Computed values

| crystal | symmetry | case | theory | remark | result |
|---|---|---|---|---|---|
| C18H15AgN4O4 | P-1 | electrons | r2SCAN + spin-orbit coupling | The electrons are so heavy that they may hop rather than move in bands, which the calculation assumes | highest power factor over relaxation time (300 K) 4.9 ×10¹⁰ W/(m K² s); highest power factor over relaxation time (600 K) 4.2 ×10¹⁰ W/(m K² s); highest power factor over relaxation time (900 K) 4.8 ×10¹⁰ W/(m K² s) |
| In3AlF6 | Fmmm | holes | r2SCAN + spin-orbit coupling | The undoped crystal's own electrons and holes change the coefficient by 10 μV/K or more up to 10¹⁸ per cm³ at 900 K, and the second set's often at heavier doping and lower temperature too. Those values hang on the gap, and on giving electrons and holes the same relaxation time. r2SCAN usually makes a gap too narrow. HSE06 gives these bands a gap of 1.75 eV | highest power factor over relaxation time (300 K) 11 ×10¹⁰ W/(m K² s); highest power factor over relaxation time (600 K) 24 ×10¹⁰ W/(m K² s); highest power factor over relaxation time (900 K) 36 ×10¹⁰ W/(m K² s) |
| ordered In₀.₅Al₀.₅Se | I4/mcm, No. 140 | holes in the valence band | r2SCAN + spin-orbit coupling | The undoped crystal's own electrons and holes change the coefficient by 10 μV/K or more up to 10²¹ per cm³ at 300 K, up to 10²¹ at 600 K and up to 10²¹ at 900 K, and the second set's often at heavier doping and lower temperature too. Those values, of which some even have their sign reversed, hang on the overlap, and on giving electrons and holes the same relaxation time. r2SCAN can close a real gap. HSE06 gives these bands no gap | highest power factor over relaxation time (300 K) 8.9 ×10¹⁰ W/(m K² s); highest power factor over relaxation time (600 K) 23 ×10¹⁰ W/(m K² s); highest power factor over relaxation time (900 K) 33 ×10¹⁰ W/(m K² s) |
| ordered ZnTe₀.₈S₀.₂ | Imm2, No. 44 | holes in the valence band | r2SCAN + spin-orbit coupling | - | highest power factor over relaxation time (with a coefficient of at least 100 microvolt per K, 900 K) 17 ×10¹⁰ W/(m K² s) |
| Sc2WO6 | P321 | holes | HSE06 + spin-orbit coupling | The holes are so heavy that they may hop rather than move in bands, which the calculation assumes | highest power factor over relaxation time (300 K) 12 ×10¹⁰ W/(m K² s); highest power factor over relaxation time (600 K) 13 ×10¹⁰ W/(m K² s); highest power factor over relaxation time (900 K) 14 ×10¹⁰ W/(m K² s) |
| BaCaSi | Pnma | electrons | r2SCAN + spin-orbit coupling | The undoped crystal's own electrons and holes change the coefficient by 10 μV/K or more up to 10¹⁸ per cm³ at 600 K and up to 10¹⁹ at 900 K, and the second set's often at heavier doping and lower temperature too. Those values hang on the gap, and on giving electrons and holes the same relaxation time. r2SCAN usually makes a gap too narrow. HSE06 gives these bands a gap of 0.68 eV | highest power factor over relaxation time (with a coefficient of at least 100 microvolt per K, 600 K) 8.5 ×10¹⁰ W/(m K² s) |
| ordered Ga₀.₂₅Al₀.₇₅N | P4̄3m, No. 215 | holes in the valence band | r2SCAN + spin-orbit coupling | - | highest power factor over relaxation time (300 K) 43 ×10¹⁰ W/(m K² s); highest power factor over relaxation time (600 K) 92 ×10¹⁰ W/(m K² s); highest power factor over relaxation time (900 K) 130 ×10¹⁰ W/(m K² s) |
| BaZnCl4 | Pbcn | electrons | HSE06 + spin-orbit coupling | - | highest power factor over relaxation time (300 K) 5.0 ×10¹⁰ W/(m K² s); highest power factor over relaxation time (600 K) 10 ×10¹⁰ W/(m K² s); highest power factor over relaxation time (900 K) 15 ×10¹⁰ W/(m K² s) |
| SiS | Cmc2₁, No. 36 | holes in the valence band | r2SCAN + spin-orbit coupling | The undoped crystal's own electrons and holes change the coefficient by 10 μV/K or more up to 10¹⁹ per cm³ at 600 K and up to 10¹⁹ at 900 K, and the second set's often at heavier doping and lower temperature too. Those values, of which some even have their sign reversed, hang on the gap, and on giving electrons and holes the same relaxation time. r2SCAN usually makes a gap too narrow. HSE06 gives these bands a gap of 0.83 eV | highest power factor over relaxation time (300 K) 6.5 ×10¹⁰ W/(m K² s); highest power factor over relaxation time (600 K) 15 ×10¹⁰ W/(m K² s); highest power factor over relaxation time (900 K) 25 ×10¹⁰ W/(m K² s) |
| MgHgTe2 | R3m | holes | HSE06 + spin-orbit coupling | - | highest power factor over relaxation time (with a coefficient of at least 100 microvolt per K, 300 K) 4.8 ×10¹⁰ W/(m K² s) |
| BaGa2H2 | P-3m1 | electrons | r2SCAN + spin-orbit coupling | The undoped crystal's own electrons and holes change the coefficient by 10 μV/K or more up to 10²⁰ per cm³ at 300 K, up to 10²⁰ at 600 K and up to 10²⁰ at 900 K, and the second set's often at heavier doping and lower temperature too. Those values hang on the overlap, and on giving electrons and holes the same relaxation time. r2SCAN can close a real gap. HSE06 gives these bands no gap | highest power factor over relaxation time (300 K) 5.2 ×10¹⁰ W/(m K² s); highest power factor over relaxation time (600 K) 20 ×10¹⁰ W/(m K² s); highest power factor over relaxation time (900 K) 41 ×10¹⁰ W/(m K² s) |
| Ru₂Si₃ | Pbcn, No. 60 | n-type conduction | r2SCAN + spin-orbit coupling | The undoped crystal's own electrons and holes change the coefficient by 10 μV/K or more up to 10¹⁸ per cm³ at 600 K and up to 10¹⁹ at 900 K, and the second set's often at heavier doping and lower temperature too. Those values, of which some even have their sign reversed, hang on the gap, and on giving electrons and holes the same relaxation time. HSE06 gives these bands a gap of 1.08 eV | highest power factor over relaxation time (300 K) 8.9 ×10¹⁰ W/(m K² s); highest power factor over relaxation time (600 K) 20 ×10¹⁰ W/(m K² s); highest power factor over relaxation time (900 K) 28 ×10¹⁰ W/(m K² s) |
| Sr₃Al₂MoO₉ | P3̄m1, No. 164 | holes in the valence band | HSE06 + spin-orbit coupling | - | highest power factor over relaxation time (300 K) 22 ×10¹⁰ W/(m K² s); highest power factor over relaxation time (600 K) 54 ×10¹⁰ W/(m K² s); highest power factor over relaxation time (900 K) 73 ×10¹⁰ W/(m K² s) |
| Bi₃InO₆ | R3̄, No. 148 | holes in the valence band | HSE06 + spin-orbit coupling | - | highest power factor over relaxation time (300 K) 12 ×10¹⁰ W/(m K² s); highest power factor over relaxation time (600 K) 14 ×10¹⁰ W/(m K² s); highest power factor over relaxation time (900 K) 15 ×10¹⁰ W/(m K² s) |
| GaAl₂(PO₄)₃ | C2, No. 5 | holes in the valence band | r2SCAN + spin-orbit coupling | The holes are so heavy that they may hop rather than move in bands, which the calculation assumes | highest power factor over relaxation time (600 K) 9.2 ×10¹⁰ W/(m K² s); highest power factor over relaxation time (900 K) 9.3 ×10¹⁰ W/(m K² s) |
| cristobalite-like GeSe2 | I-42d | electrons | HSE06 + spin-orbit coupling | - | highest power factor over relaxation time (300 K) 6.7 ×10¹⁰ W/(m K² s); highest power factor over relaxation time (600 K) 22 ×10¹⁰ W/(m K² s); highest power factor over relaxation time (900 K) 43 ×10¹⁰ W/(m K² s) |
| HfTiS6 | Pm | electrons | HSE06 + spin-orbit coupling | - | highest power factor over relaxation time (300 K) 7.8 ×10¹⁰ W/(m K² s); highest power factor over relaxation time (600 K) 17 ×10¹⁰ W/(m K² s); highest power factor over relaxation time (900 K) 25 ×10¹⁰ W/(m K² s) |
| antiperovskite Ca₃SnO | - | n-type conduction | HSE06 + spin-orbit coupling | - | highest power factor over relaxation time (300 K) 4.5 ×10¹⁰ W/(m K² s); highest power factor over relaxation time (600 K) 12 ×10¹⁰ W/(m K² s); highest power factor over relaxation time (900 K) 21 ×10¹⁰ W/(m K² s) |
| Y₃In₃TiS₈ | R3̄m, No. 166 | holes in the valence band | r2SCAN + spin-orbit coupling | The undoped crystal's own electrons and holes change the coefficient by 10 μV/K or more up to 10¹⁹ per cm³ at 300 K, up to 10¹⁹ at 600 K and up to 10²⁰ at 900 K, and the second set's often at heavier doping and lower temperature too. Those values hang on the gap, and on giving electrons and holes the same relaxation time. r2SCAN usually makes a gap too narrow. HSE06 gives these bands a gap of 0.30 eV | highest power factor over relaxation time (300 K) 2.5 ×10¹⁰ W/(m K² s); highest power factor over relaxation time (600 K) 6.9 ×10¹⁰ W/(m K² s); highest power factor over relaxation time (900 K) 16 ×10¹⁰ W/(m K² s) |
| ordered Sr₀.₅Ca₀.₅SnO₃ | Pmn2₁, No. 31 | n-type conduction | HSE06 + spin-orbit coupling | - | highest power factor over relaxation time (300 K) 2.5 ×10¹⁰ W/(m K² s); highest power factor over relaxation time (600 K) 7.1 ×10¹⁰ W/(m K² s); highest power factor over relaxation time (900 K) 13 ×10¹⁰ W/(m K² s) |
| YP5 | P21/m | holes | r2SCAN + spin-orbit coupling | The undoped crystal's own electrons and holes change the coefficient by 10 μV/K or more up to 10¹⁹ per cm³ at 600 K and up to 10²⁰ at 900 K, and the second set's often at heavier doping and lower temperature too. Those values, of which some even have their sign reversed, hang on the gap, and on giving electrons and holes the same relaxation time. r2SCAN usually makes a gap too narrow. HSE06 gives these bands a gap of 0.70 eV | highest power factor over relaxation time (with a coefficient of at least 100 microvolt per K, 300 K) 3.6 ×10¹⁰ W/(m K² s) |
| Ta₂PdS₆ | C2/m, No. 12 | n-type conduction | HSE06 + spin-orbit coupling | - | highest power factor over relaxation time (300 K) 28 ×10¹⁰ W/(m K² s); highest power factor over relaxation time (600 K) 47 ×10¹⁰ W/(m K² s); highest power factor over relaxation time (900 K) 62 ×10¹⁰ W/(m K² s) |
| Ba₂InO₃F | P4/nmm, No. 129 | n-type conduction | r2SCAN + spin-orbit coupling | - | highest power factor over relaxation time (with a coefficient of at least 100 microvolt per K, 600 K) 8.5 ×10¹⁰ W/(m K² s) |
| CdBe2Se3 | Fdd2 | electrons | HSE06 + spin-orbit coupling | - | highest power factor over relaxation time (with a coefficient of at least 100 microvolt per K, 300 K) 3.5 ×10¹⁰ W/(m K² s); highest power factor over relaxation time (with a coefficient of at least 100 microvolt per K, 600 K) 15 ×10¹⁰ W/(m K² s) |